First-principles data

Task: estimate the r2SCANh result for hcp Tl.
Answer: volume of the unit cell 59.64 Å³ and number of atoms in the cell 2

Q: What does PET-MAD-S 1.6+D3(BJ) (machine-learned potential) give for trigonal In2GaSb3 in P3m1, trigonal?
A: The unit cell volume is 389.4 Å³, the number of formula units Z is 2 and the volume per atom is 32.45 Å³.

Q: What does DFT-r2SCAN give for trigonal NbTaSi2C4 in P3m1, trigonal?
A: The unit cell volume (8 atoms) is 98.48 Å³.

Q: What does DFT-HSE06 give for rhombohedral LaGaO3 in R-3c?
A: The cell volume (hexagonal axes, Z = 6) is 352.5 Å³ and the volume per atom is 11.75 Å³.